Computed values

Calculations on A15 V3Pt (space group Pm-3n) with vdW-DF-cx yield a cell volume V of 108.7 Å³ and a number of atoms in the cell of 8.
Calculations on the Co-Ni compound Co2Ni7 (space group No. 162) with EAM (force field) yield a unit cell volume (9 atoms) of 98.60 Å³.
Calculations on Ag8Ge4OSe4S7 (space group No. 1) with r2SCANh yield a conventional cell volume of 545.3 Å³ and a number of atoms in the cell of 24.
Calculations on Li4TeO5 (space group I4/m) with r²SCAN yield a unit cell volume (Z = 2) of 183.2 Å³.
Calculations on SmPtGeBr7 (space group No. 36) with r2SCAN+rVV10 yield a cell volume V (Z = 4) of 1194 Å³.
With LDA, we obtain for zirconium monosulfide (space group No. 129) a cell volume (Z = 2) of 68.05 Å³ and a volume per atom of 17.01 Å³.
Calculations on molybdenum beryllium carbide (Mo4BeC2) (space group No. 63) with r²SCAN yield a volume of the conventional unit cell of 328.2 Å³, a number of atoms in the cell of 28 and a volume per atom of 11.72 Å³.
With r²SCAN, we obtain for scandium zirconium phosphide (ScZrP) (space group No. 129) a conventional cell volume (Z = 2) of 114.2 Å³.
With mBEEF, we obtain for Sc2NiPtCu2Sn2 (space group No. 115) a unit cell volume of 129.0 Å³ and a number of atoms in the cell of 8.
Calculations on yttrium gold germanide (YAuGe) (space group No. 186) with PBE yield a unit cell volume (6 atoms) of 127.4 Å³.
Calculations on lithium silver oxide (Li3Ag5O4) (space group No. 12) with PBEsol yield a conventional cell volume of 343.7 Å³ and a number of formula units Z of 2.
Calculations on Ga3AlP3Sb (space group No. 160) with r²SCAN yield a cell volume V (hexagonal axes) of 535.6 Å³ and a number of atoms in the cell of 24.